Task: estimate the PET-MAD-S 1.6 (machine-learned potential) result for triclinic KCdFBrCl [P1].
Answer: S-wave velocity of the polycrystalline material 1.192 km/s and Debye temperature from elastic constants 133.2 K